Calculated properties

| compound | symmetry | theory | remark | result |
|---|---|---|---|---|
| MnSnF6 | #148 | r²SCAN+U | - | unit cell volume (hexagonal axes, 24 atoms) 347.3 Å³ |
| BiInF6 | #148 | HSE | doubtful: it relaxed to a cell whose proportions differ from the given one's by over 8% | unit cell volume (hexagonal axes) 470.4 Å³; number of formula units Z 3 |
| paracelsian-type SrGa2Si2O8 | - | r²SCAN | - | unit cell volume (52 atoms) 720.2 Å³; volume per atom 13.85 Å³ |
| Ba8Mn8O23 | #8 | r²SCAN+U | - | unit cell volume (Z = 2) 1062 Å³ |